Computed values

| Crystal | Symmetry | System | Method | Remark | Result | experimental value |
|---|---|---|---|---|---|---|
| NdIrSi₃ | I4mm | hole carriers | HSE06 | - | maximum PF/τ at room temperature 0.72 ×10¹⁰ W/(m K² s); maximum PF/τ at 600 K 1.8 ×10¹⁰ W/(m K² s); maximum PF/τ at 900 K 2.5 ×10¹⁰ W/(m K² s) | - |
| K2AuSb | Cmcm | - | r²SCAN+rVV10 | - | electron effective mass m* 0.35 m₀ | - |
| Ca₂Cu₂Ag | P4/mbm | - | r2SCAN | - | shear modulus 17.5 GPa; elastic modulus (E) 47.0 GPa; Poisson's ratio (μ) 0.34; crystal density 4.89 g cm⁻³; bulk modulus 49.1 GPa; A^U 1.4 | - |
| RbMgAsI₆ | P312 | Li substitutional on Mg | DD-RSH-CAM | further charges may be stable | transition level ε(0/-) measured from the VBM 1.11 eV; transition level ε(0/-) measured down from the CBM 2.91 eV | - |
| Cu4CdZnSn2S8 | P-42m | - | r²SCAN + SOC | - | valence-band spin-splitting energy 0.00 meV; VB spin-splitting coefficient α 0.07 eV Å; spin-splitting energy ΔE (CB) 2 meV; linear spin-splitting coefficient of the conduction band 0.26 eV Å | - |
| RbCaLaCl₆ | P3̄1c | - | r²SCAN+rVV10 | - | principal component of the electric field gradient at the rubidium site 0.78 ×10²¹ V/m²; electric field gradient asymmetry η at the rubidium nucleus 0.00; abs(CQ) for Rb 2.53 MHz; max. NQR freq. (Rb) 1.26 MHz; principal component of the electric field gradient at the calcium site 0.151 ×10²¹ V/m²; electric field gradient asymmetry η at the calcium nucleus 0.00 | - |
| Rb₂Pt(IO₃)₆ | R3̄ | - | r²SCAN + SOC | - | valence-band spin-splitting energy 0.00 meV; VB spin-splitting coefficient α 0.00 eV Å; spin-splitting energy ΔE (CB) 0.00 meV; linear spin-splitting coefficient of the conduction band 0.00 eV Å | - |
| amorphous B0.8Ti0.2O1.6 on GaN | - | - | r²SCAN with hybrid band edges | a learned potential made the glass | valence band offset (barrier for holes) 1.834 eV | - |
| AgAlCr4S8 | F-43m | - | r²SCAN + SOC | - | magnetocrystalline anisotropy constant -0.045 MJ/m³; E_MCA -0.018 meV per magnetic atom | - |
| K3In2P3 | Cmcm | - | r²SCAN+rVV10 | - | cell volume per atom 29.3 Å^3/atom | - |
| Rb₂PbCl₄F₂ | C2/m | - | r²SCAN+rVV10 | - | number of 4p electrons per rubidium atom in filled states 6.0; occupied Rb 4p band centre relative to the VBM -8.19 eV; number of 6s electrons per lead atom in filled states 1.1; occupied Pb 6s band centre relative to the VBM -7.17 eV; number of 6p electrons per lead atom in filled states 0.9; occupied Pb 6p band centre relative to the VBM -3.00 eV | - |
| Mn(NO₃)₂ | Pa3̄ | - | r²SCAN+U | - | crystal density 2.64 g cm⁻³; signed distance to the hull of all other phases (positive above) -4 meV per atom | Mn(NO3)2 (phase not stated): density 2.2 g/cm³ |
| Rb₄YNp₃S₈ | R3̄m | - | r²SCAN+rVV10 | - | principal component of the electric field gradient at the yttrium site 2.00 ×10²¹ V/m²; electric field gradient asymmetry η at the yttrium nucleus 0.00 | - |
| Eu₂HI₂F | P4̄m2 | - | r²SCAN+rVV10 | - | enthalpy of formation -2.21 eV atom⁻¹ | - |
| BaAuIn₂Si | I4mm | - | r2SCAN | - | reflectivity (450 nm) 57 %; reflectivity (550 nm) 59 %; reflectivity (633 nm) 55 %; reflectivity (650 nm) 54 % | - |
| SbInSe₂ | Cm | - | PET-OMAD-S (machine-learned potential) | without LO-TO splitting | ω_max(Γ) 167 cm^-1 | - |
| Mn2B5 | C2/m | - | PBEsol | - | crystal density 5.24 g cm⁻³; signed distance to the hull of all other phases (positive above) 17 meV per atom; total density of states (TDOS) at EF 0.25 per eV per atom | - |
| B4P3Sb | Amm2 | +1.5% uniaxial strain along [100], other dimensions held | GFN1-xTB (tight binding) | - | energy relative to the unstrained structure 2.821 meV per atom; uniaxial normal stress (compression negative) 4.526 GPa | - |
| NbVAl₆ | P4/mmm | - | r2SCAN | - | solar absorptance at zero transmittance 47 %; T_vis of a 10 nm film 15 %; width of the hyperbolic region 0.00 eV; average interband dielectric loss factor ε″ over the 800–2500 nm band 15 | - |
| LaIrAs | I41md | - | r2SCAN | - | cell volume per atom 22.2 Å^3/atom | - |
| Hf₇TiO₁₆ | P1 | Al substitutional on Hf, site 1a at 0.01 0.52 0.06, in the growth that favours it most | r²SCAN with HSE06 band edges | further charges may be stable | defect formation energy at the valence band maximum (q = +1) 1.32 eV; defect formation energy at the valence band maximum (q = 0) 2.35 eV; defect formation energy at the valence band maximum (q = -1) 3.29 eV | - |
| CoAsS | P213 | electrons | r²SCAN + SOC | The undoped crystal's own electrons and holes change the coefficient by 10 μV/K or more up to 10¹⁹ per cm³ at 900 K, and the second set's often at heavier doping and lower temperature too. Those values hang on the gap, and on giving electrons and holes the same relaxation time. r2SCAN usually makes a gap too narrow. HSE06 gives these bands a gap of 1.72 eV | thermoelectric power (TEP) at room temperature with doping of 1e+18 per cubic centimetre -734 μV/K; thermoelectric power (TEP) at room temperature with doping of 1e+19 per cubic centimetre -536 μV/K; thermoelectric power (TEP) at room temperature with doping of 1e+20 per cubic centimetre -338 μV/K; thermoelectric power (TEP) at room temperature with doping of 1e+21 per cubic centimetre -148 μV/K | - |
| SrCaAgAu | Amm2 | - | r2SCAN | - | shear modulus 17.7 GPa; elastic modulus (E) 46.2 GPa; Poisson's ratio (μ) 0.31; crystal density 6.37 g cm⁻³; bulk modulus 39.8 GPa; A^U 0.25 | - |
| CaCu₃Fe₂Sb₂O₁₂ | Pn3̄ | - | r²SCAN+U | - | electron effective mass m* 17.00 m₀ | - |
| Sr2IrBiN | P4/mmm | - | r²SCAN+rVV10 | - | absorption cross section per particle volume (C_abs/V) for a small sphere immersed in water, 400 to 700 nm 22 μm²/μm³; absorption cross section per particle volume (C_abs/V) for a small sphere immersed in water, 700 to 1350 nm 6.8 μm²/μm³ | - |
| Cs₃NpO₄(OH)₂·3H₂O | C2/c | - | r2SCAN | - | √⟨u_a²⟩ of O at 298 K 0.161 Å; rms displacement u_rms of O along [010] at T = 298 K 0.163 Å; √⟨u_c²⟩ of O at 298 K 0.156 Å; √⟨u_a²⟩ of H at 298 K 0.186 Å; rms displacement u_rms of H along [010] at T = 298 K 0.203 Å; √⟨u_c²⟩ of H at 298 K 0.183 Å | - |
| Ag₃(PF₆)F₂ | C222 | - | r²SCAN+rVV10 | - | hull distance 115 meV per atom; E_coh 3.61 eV atom⁻¹; crystal density 4.69 g cm⁻³ | - |
| MgZn₂TeO₆ | C2/c | hole carriers | r²SCAN + SOC | - | maximum PF/τ at room temperature 21 ×10¹⁰ W/(m K² s); maximum PF/τ at 600 K 26 ×10¹⁰ W/(m K² s); maximum PF/τ at 900 K 27 ×10¹⁰ W/(m K² s) | - |
| 6H-SiC | P63mc | (10-11) surface | r2SCAN | may be polar | surface energy σ 3.50 J m-2 | SiC (phase not stated): mean surface energy 2.8 J/m² (ceramic) |
| GaAl₂N₃ | Cc | hole carriers | r²SCAN + SOC | - | thermoelectric power (TEP) at 900 K with doping of 1e+18 per cubic centimetre 829 μV/K; thermoelectric power (TEP) at 900 K with doping of 1e+19 per cubic centimetre 630 μV/K; thermoelectric power (TEP) at 900 K with doping of 1e+20 per cubic centimetre 432 μV/K; thermoelectric power (TEP) at 900 K with doping of 1e+21 per cubic centimetre 236 μV/K | - |
| spinel CdCr2Se4 | Fd-3m | - | AM05 | - | spin moment of chromium 2.82 Bohr magnetons | - |
| CaLaAg4Si4 | P4/mmm | As substituting for Si (site 1 of 2), 1 in 16 | r2SCAN | - | average DOS within approximately ±0.4 eV of the Fermi level 0.259 states/eV per atom | - |